Simulation summary

SrZn4Ge3 [P4/mmm], neutral Ge vacancy (5-fold site), 32-atom cell
functional: DFT-PBEsol
DOS near E_F (about ±0.4 eV): 0.243 states/eV per atom

Sc4Ni5Zn [P4/mmm]
functional: DFT-r2SCAN
g(E_F): 0.56 per eV per atom

BaAuGa [P213]
functional: DFT-r2SCAN
interband imaginary permittivity ε″ at 0.5 eV: 37
interband imaginary permittivity ε″ at 0.75 eV: 27
interband imaginary permittivity ε″ at 1 eV: 27
interband imaginary permittivity ε″ at 1.25 eV: 33
interband imaginary permittivity ε″ at 1.5 eV: 25
interband imaginary permittivity ε″ at 2 eV: 15

(110) GeSiS3 surface [P21/c], top layer Ge, then 2 S, from the bulk band edges
functional: DFT-HSE06
E_vac − E_VBM: 5.98 eV

Mg3Zn4Al2 [C2/m]
functional: DFT-r2SCAN
interband imaginary permittivity ε″ at 3 eV: 11
interband imaginary permittivity ε″ at 5 eV: 1.9

Tl4ThTe4 [C2/m], at 300 kelvin
functional: r2SCAN+rVV10
lattice thermal conductivity along the a axis within a single 100 nm grain: 0.30 W m⁻¹ K⁻¹
intragrain lattice thermal conductivity along b for a grain size of 100 nm: 0.47 W m⁻¹ K⁻¹
intragrain lattice thermal conductivity along c for a grain size of 100 nm: 0.31 W m⁻¹ K⁻¹

LaPdPt3B [P6/mmm]
functional: DFT-r2SCAN
shear modulus μ: 68.0 GPa
modulus of elasticity: 181 GPa
Poisson's ratio (μ): 0.33
ρ_calc: 13.9 g/cc
bulk modulus of elasticity: 175 GPa
universal elastic anisotropy index: 0.38

Na4PuO4(OH)3·2H2O [P-1]
functional: DFT-r2SCAN
magnetization: 0.051 T